Computed values

[VASP (LDA)] junction formed by annealing 20 nm of Si containing 4×10²⁰ cm⁻³ P over a background doping of 1×10¹⁸ cm⁻³ In for 0.06 s at 1250 °C: sheet resistance = 164 Ω/sq, active dopant at the surface = 28.0 10¹⁹ cm⁻³